Calculated properties

ordered Mg0.5Hg0.5F2 in P4/mmm, #123 was studied in BLYP, where its volume of the conventional unit cell equals 76.76 Å³, its number of atoms in the cell equals 6 and its volume per atom equals 12.79 Å³.

ordered Hf0.5Zr0.5 in P-6m2, #187 was studied in MACE-MPA-0 (machine-learned potential), where its volume of the conventional unit cell equals 45.95 Å³ and its number of atoms in the cell equals 2.